Simulation summary

Task: estimate the r2SCAN+rVV10 result for LiSn₄Se₅ in I4/m.
Answer: ρ_calc 5.82 g/cm³, decomposition energy (negative if stable) 30 meV/atom, energy of cohesion 3.49 eV per atom and N(E_F) 0.32 per eV per atom

Task: estimate the r2SCAN+rVV10 result for GaSiTe in R-3m.
Answer: ρ_calc 4.69 g/cm³, decomposition energy (negative if stable) 25 meV/atom and energy of cohesion 3.70 eV per atom

Task: estimate the r²SCAN result for Mg3Be8Al6Ge2N16 in P-3m1.
Answer: ρ_calc 3.51 g/cm³, decomposition energy (negative if stable) 95 meV/atom and energy of cohesion 5.20 eV per atom

Task: estimate the r²SCAN result for Bi(SO₃)F in P2₁/m (remark: elastically unstable).
Answer: ρ_calc 4.91 g/cm³

Q: What does r²SCAN give for K₄Hf₃Ti₉N₁₆ in Pm?
A: The ρ_calc is 5.95 g/cm³, the decomposition energy (negative if stable) is 49 meV/atom, the energy of cohesion is 5.97 eV per atom and the N(E_F) is 0.25 per eV per atom.

Q: What does r2SCAN+rVV10 give for amorphous Hf₀.₅₃La₀.₂₆Al₀.₁₄Lu₀.₀₇Ox (remark: a learned potential made the glass)?
A: The volumetric mass density is 7.779 g/cm³, the Young's modulus is 118.596 GPa, the cation coordination number (mean) is 6.204, the bond length (mean) is 2.205 Å and the formation energy E_f is -3.693 eV per atom.

Task: estimate the r2SCAN+rVV10 result for ZnAlAsSe in Pmn2₁.
Answer: ρ_calc 4.53 g/cm³, decomposition energy (negative if stable) 2 meV/atom and energy of cohesion 3.51 eV per atom

Q: What does r2SCAN+rVV10 give for amorphous Hf18Ti7Te75 oxide (remark: a learned potential made the glass)?
A: The density d is 5.89 g/cm³.

Q: What does r2SCAN+U give for Cr5VO10 in P-1?
A: The ρ_calc is 4.92 g/cm³.

Q: What does r²SCAN give for Na₆CeO₅ in I4mm?
A: The ρ_calc is 3.51 g/cm³, the decomposition energy (negative if stable) is 5 meV/atom and the energy of cohesion is 4.06 eV per atom.

Q: What does r²SCAN give for Y₄FeAg in C2/c?
A: The ρ_calc is 5.41 g/cm³.

Task: estimate the r2SCAN+rVV10 result for amorphous Ge–Sb–Se–S (24 at.% Ge, 19 at.% Sb, 44 at.% Se and 13 at.% S) (remark: a learned potential made the glass).
Answer: density d 4.57 g/cm³

Q: What does r²SCAN give for MgZrFe₄ in F4̄3m?
A: The ρ_calc is 6.525 g/cm³, the mean nearest-neighbour (NN) spacing is 2.612 Å, the lattice constant a is 7.013 Å and the Zr-site bond length averaged over the 16 nearest neighbours is 2.939 Å.

Q: What does r2SCAN+rVV10 give for PbSe (lead monoselenide) in Cmcm (remark: elastically unstable)?
A: The ρ_calc is 8.36 g/cm³.
In experiments on PbSe (cubic, Fm-3m), the density is 8.15 g/cm³.

Q: What does r²SCAN give for ScCo₄Zn in F4̄3m?
A: The ρ_calc is 7.44 g/cm³.

Q: What does r2SCAN+rVV10 give for amorphous B₀.₅₁Ti₀.₂₅Al₀.₂₄Ox (remark: a learned potential made the glass)?
A: The density d is 2.73 g/cm³.

Task: estimate the GGA-PBEsol result for Cs₂UI₄Br₂ in I4/mmm.
Answer: ρ_calc 5.069 g/cm³, mean nearest-neighbour (NN) spacing 3.134 Å, lattice constant a 8.304 Å, c-axis length 11.13 Å, mean nearest-neighbor distance d_NN(Br) 2.719 Å and mean nearest-neighbor distance d_NN(I) 2.990 Å

Task: estimate the r2SCAN+rVV10 result for Be2SnSiAs4 in I-4.
Answer: ρ_calc 4.73 g/cm³, decomposition energy (negative if stable) 14 meV/atom and energy of cohesion 3.80 eV per atom

Q: What does r2SCAN+rVV10 give for Al₂TeS₅ in P1̄?
A: The ρ_calc is 2.98 g/cm³, the decomposition energy (negative if stable) is 71 meV/atom and the energy of cohesion is 3.89 eV per atom.

Q: What does r²SCAN give for ScNb2O6 in P42/mnm?
A: The ρ_calc is 5.07 g/cm³, the decomposition energy (negative if stable) is 49 meV/atom, the energy of cohesion is 6.89 eV per atom and the N(E_F) is 0.19 per eV per atom.

Q: What does r²SCAN give for Mn₂Fe₃In₃ in Immm?
A: The ρ_calc is 7.97 g/cm³, the decomposition energy (negative if stable) is 179 meV/atom, the energy of cohesion is 3.31 eV per atom and the N(E_F) is 0.41 per eV per atom.

Task: estimate the GGA-PBEsol result for Sr2Mn4GaSi3 in Amm2.
Answer: ρ_calc 5.222 g/cm³, mean nearest-neighbour (NN) spacing 2.520 Å, lattice constant a 5.660 Å, b-axis length 5.659 Å, c-axis length 10.90 Å and Ga-site bond length averaged over the 4 nearest neighbours 2.438 Å

Task: estimate the r²SCAN result for TlSbTeO₆ in P3̄1c.
Answer: ρ_calc 6.07 g/cm³, decomposition energy (negative if stable) 25 meV/atom and energy of cohesion 3.89 eV per atom

Q: What does r2SCAN+rVV10 give for SiTeSe in I212121?
A: The ρ_calc is 4.41 g/cm³, the decomposition energy (negative if stable) is 18 meV/atom and the energy of cohesion is 3.62 eV per atom.